Calculated properties

GGA-PBEsol gives WO3 (space group Pm-3m) a volume of the unit cell (4 atoms) of 55.19 Å³ and a volume per atom of 13.80 Å³.
r2SCAN meta-GGA gives cubic BaSrZnWO6 (space group F-43m) a volume of the unit cell (40 atoms) of 519.5 Å³.